When TaV₂Si₆ (C222, no. 21) is calculated with DFT (r2SCAN), the Fermi-level density of states g(E_F) in the presence of SOC is 0.48 per eV per atom and the cohesive energy per atom with spin-orbit coupling (SOC) is 5.40 eV/atom.